Q: What does rev-vdW-DF2 give for SnCd3S4 (P4/mmm)?
A: The unit cell volume (8 atoms) is 171.0 Å³.

Task: estimate the DFT-LDA result for ordered Sn2.5Si1.5C (R3m).
Answer: unit cell volume (hexagonal axes) 582.0 Å³, number of atoms in the cell 30 and volume per atom 19.40 Å³

Task: estimate the r2SCAN meta-GGA result for HfZr3Se8 (C222).
Answer: unit-cell volume (24 atoms) 644.3 Å³

Task: estimate the DFT (PBEsol) result for Hf6ZrInN8 (Fm-3m).
Answer: volume of the conventional unit cell (Z = 4) 738.4 Å³ and volume per atom 11.54 Å³

Task: estimate the r2SCAN+U result for KNa3FeO5 (P-1).
Answer: cell volume (Z = 2) 254.2 Å³ and volume per atom 12.71 Å³

Task: estimate the rev-vdW-DF2 result for ScCl3 (R-3).
Answer: volume of the unit cell (hexagonal axes, Z = 6) 614.8 Å³

Task: estimate the DFT (PBEsol) result for Ba2SrTeO6 (R-3).
Answer: unit cell volume (hexagonal axes) 471.5 Å³, number of atoms in the cell 30 and volume per atom 15.72 Å³

Task: estimate the HSE06+D3(BJ) result for BiI2Br (P1).
Answer: cell volume V (Z = 2) 306.1 Å³ and volume per atom 38.27 Å³

Q: What does DFT (PBE) give for HfSnO4 (P2/c)?
A: The volume of the unit cell is 170.8 Å³ and the number of formula units Z is 2.

Task: estimate the PBE+rVV10L result for ordered Hf0.5Zr0.5C (P4/mmm).
Answer: conventional cell volume 50.90 Å³ and number of atoms in the cell 4

Task: estimate the DFT (PBEsol) result for TaSbS2 (P-6m2).
Answer: unit-cell volume (4 atoms) 81.19 Å³

Q: What does rev-vdW-DF2 give for SnTe2 (tin ditelluride) (P6_3mc)?
A: The cell volume V is 188.5 Å³, the number of formula units Z is 2 and the volume per atom is 31.41 Å³.

Task: estimate the r2SCAN meta-GGA result for Ti6RhNi (Pm-3).
Answer: cell volume V 121.9 Å³, number of atoms in the cell 8 and volume per atom 15.23 Å³

Task: estimate the DFT (PBEsol) result for Ca2ScSe3 (C2/m).
Answer: unit cell volume (12 atoms) 275.1 Å³ and volume per atom 22.93 Å³

Task: estimate the r2SCAN meta-GGA result for NaTbP2S6 (P-1).
Answer: cell volume 455.2 Å³ and number of formula units Z 2

Task: estimate the r2SCAN meta-GGA result for YZrNi8B2 (P6/mmm).
Answer: unit cell volume 141.8 Å³ and number of formula units Z 1

Task: estimate the DFT (PBEsol) result for ScS4 (P4/mcc).
Answer: unit cell volume 192.2 Å³, number of atoms in the cell 10 and volume per atom 19.22 Å³

Task: estimate the DFT (PBE) result for YNbO4 (yttrium niobate) (P-4m2).
Answer: conventional cell volume 70.41 Å³ and number of formula units Z 1

Q: What does r2SCAN meta-GGA give for C40 tantalum disilicide (P6_222)?
A: The volume of the conventional unit cell is 129.6 Å³ and the number of formula units Z is 3.

Q: What does PBEsol+U give for Cd5ZnSe2Te4 (P3m1)?
A: The unit cell volume is 372.7 Å³ and the number of atoms in the cell is 12.

Task: estimate the DFT (PBE) result for SrPdH3 (Pm-3m).
Answer: unit cell volume 56.90 Å³ and number of formula units Z 1

Q: What does PET-OMAD-S (machine-learned potential) give for LiCa (P4/mmm)?
A: The unit cell volume is 61.02 Å³, the number of formula units Z is 1 and the volume per atom is 30.51 Å³.

Q: What does DFT-LDA give for Pb2MgS2Se (P-3m1)?
A: The unit cell volume is 138.7 Å³ and the number of atoms in the cell is 6.

Task: estimate the OFR2 result for Ni6AlSi (P4/mmm).
Answer: cell volume V 85.04 Å³ and number of atoms in the cell 8

Task: estimate the r2SCAN+U result for Fr5Co2O7 (Pc).
Answer: volume of the conventional unit cell 713.2 Å³ and number of atoms in the cell 28

Task: estimate the HSE06 hybrid DFT result for La3Cu3Bi4 (I-43d).
Answer: unit cell volume (40 atoms) 1022 Å³ and volume per atom 25.56 Å³

Task: estimate the HSE06 hybrid DFT result for HfI3 (hafnium triiodide) (P-62m).
Answer: conventional cell volume 367.0 Å³ and number of formula units Z 2

Q: What does r2SCAN meta-GGA give for ZrCo3Ge3 (C2/m)?
A: The unit cell volume is 213.8 Å³, the number of formula units Z is 2 and the volume per atom is 15.27 Å³.

Task: estimate the DFT (PBEsol) result for WTa2 (I4/mmm).
Answer: unit cell volume (Z = 2) 101.6 Å³ and volume per atom 16.94 Å³

Q: What does SevenNet-l3i5 (machine-learned potential) give for CdTiO3 (cadmium titanate) (R3c)?
A: The unit cell volume (hexagonal axes) is 353.2 Å³ and the number of atoms in the cell is 30.

Task: estimate the r2SCAN meta-GGA result for HfTiZr2O8 (C222).
Answer: unit cell volume 324.4 Å³, number of formula units Z 2 and volume per atom 13.52 Å³

Task: estimate the r2SCAN meta-GGA result for SrGa3Sn (Imm2).
Answer: volume of the conventional unit cell (10 atoms) 238.0 Å³ and volume per atom 23.80 Å³